Crystal; Symmetry; Case; Method; Remark; Result
bixbyite scandium(III) oxide; -; interstitial H atom next to a Mg dopant on a Sc site; HSE06; the host may rearrange around Mg_Sc(+1); pair binding energy (Fermi level at the host's own trapped hole's level, energy cost of separating the pair) -0.08 eV
monoclinic hafnium dioxide; -; interstitial H atom next to an Al dopant on a Hf site; HSE06; -; "pair binding energy (Al_Hf^× + H_i^• -> (Al_Hf-H_i)^•, energy cost of separating the pair) 0.42 eV; pair binding energy (Al_Hf′ + H_i^• -> (Al_Hf-H_i)^×, energy cost of separating the pair) 0.79 eV; pair binding energy (Al_Hf′ + H_i′ -> (Al_Hf-H_i)′′, energy cost of separating the pair) 0.03 eV"
CaF2; Fm-3m; Na on Ca's site next to interstitial F; r²SCAN; the host may rearrange around F_i(+1); pair binding energy (Na_Ca^× + F_i^• -> (Na_Ca-F_i)^•, energy cost of separating the pair) 0.52 eV
InGaZnO4; P2/m; Mg on Zn's site next to a vacancy of Ga, an ordered alloy; r²SCAN; v_Ga can rearrange into a lower defect; pair binding energy (Mg_Zn^× + V_Ga′′′ -> (Mg_Zn-V_Ga)′′′, energy cost of separating the pair) 0.01 eV